Computed values

## CuO9Se3Sr2 [#2]
Boltzmann equation in r2SCAN+U results
remark: without scattering by spins
r2SCAN+U anisotropy ratio (max/min) of the lattice thermal conductivity at room temperature: 1.38
lowest directional κL at room temperature (r²SCAN+U): 1.15 W/m·K
r2SCAN+U BTE lattice thermal conductivity κ_lat at room temperature, averaged over x, y and z: 1.39 W/m·K

## Ba2CoF14MgV2 [#15]
Boltzmann equation in r2SCAN+U results
remark: without scattering by spins
r2SCAN+U anisotropy ratio (max/min) of the lattice thermal conductivity at room temperature: 1.61
lowest directional κL at room temperature (r²SCAN+U): 0.78 W/m·K
r2SCAN+U BTE lattice thermal conductivity κ_lat at room temperature, averaged over x, y and z: 1.07 W/m·K